First-principles data

Compound; Symmetry; Case; Method; Remark; Formation energy with the Fermi level at midgap [eV]
Ca3Ti2O7; Cmc21; antisite Ti on the Ca sublattice, 8b site (0.19, 0.24, 0.08), under growth conditions most favorable to the defect; r2SCAN with HSE06 band edges; further charges may be stable; -2.91
LaBiCu2O2S2; P4mm; Zr incorporated on the La sublattice, Δμ at the growth limit of lowest defect ΔHf; r2SCAN with HSE06 band edges; -; 1.67
WS2; P-6m2; P on S's site, site 2h at 1/3 2/3 0.08, in the growth that favours it most; r2SCAN+rVV10 with HSE06 band edges; -; 0.52
AgCuCdGeSe4; I-4; Ag vacancy, Δμ at the growth limit of lowest defect ΔHf; r2SCAN+rVV10 with HSE06 band edges; -; 0.34
Sr6SnO8; Fm-3m; Sn vacancy, Δμ at the growth limit of lowest defect ΔHf; r2SCAN with HSE06 band edges; -; 4.91
KCu4AsS4; P21; As on Cu's site, site 2a at 0.42 0.12 0.87, in the growth that favours it most; r2SCAN with HSE06 band edges; -; 2.09
Mo2O4(P2O7); Pnma; interstitial Cu, in the growth that favours it most; r2SCAN with HSE06 band edges; further charges may be stable; 0.32
MgZn2O3; Imm2; Li on Zn's site, in the growth that favours it most; r2SCAN with HSE06 band edges; further charges may be stable; 0.90
Ca2AuSb; Fm-3m; N on Sb's site, in the growth that favours it most; r2SCAN+rVV10 with HSE06 band edges; -; 2.37
NaCaSiO3(OH); P21; H vacancy, in the growth that favours it most; r2SCAN with HSE06 band edges; -; -0.12
cubic antiperovskite Ca3SnO; -; interstitial H atom, Δμ at the growth limit of lowest defect ΔHf; r2SCAN with HSE06 band edges; -; 1.51
high-barium disilicate; -; F incorporated on the O sublattice, Wyckoff position 8f (0.23, 0.01, 0.91), at the chemical potential limit most favorable to the defect; r2SCAN with HSE06 band edges; -; -0.06